Computed values

Cs2CuGaP2 (space group P4_2/m) by r2SCAN => unit cell volume (12 atoms) 352.3 Å³
SrPd2Ge2 (space group I4/mmm) by r2SCAN+rVV10 => unit cell volume 195.8 Å³, number of atoms in the cell 10
Y2Cu2MgS5 (space group C2/c) by r2SCAN+rVV10 => unit cell volume 2965 Å³, number of formula units Z 16
LaAg5 (space group P6/mmm) by PBEsol => unit cell volume 122.7 Å³, number of atoms in the cell 6
LiCuHBr (space group P3m1) by PET-MAD-S 1.6 (machine-learned potential) => unit cell volume 60.07 Å³, number of atoms in the cell 4, volume per atom 15.02 Å³
V2WMo (space group F-43m) by r2SCAN => unit cell volume 231.5 Å³, number of formula units Z 4, volume per atom 14.47 Å³
LaBiSe (space group P4/nmm) by r2SCAN => unit cell volume 358.1 Å³, number of atoms in the cell 12
black arsenic by optB88-vdW => unit cell volume 199.6 Å³, number of atoms in the cell 8, volume per atom 24.95 Å³
CsBi (space group P2_12_12_1) by PBE => unit cell volume 859.8 Å³, number of atoms in the cell 16
Ba3ReN4I (space group P2_1/m) by r2SCAN+rVV10 => unit cell volume 424.8 Å³, number of atoms in the cell 18
YSbCu2Te4 (space group P2/m) by r2SCAN => unit cell volume 229.1 Å³, number of atoms in the cell 8, volume per atom 28.64 Å³
Hf2Pb2C (space group R-3m) by PBEsol => unit cell volume (hexagonal axes) 308.4 Å³, number of atoms in the cell 15, volume per atom 20.56 Å³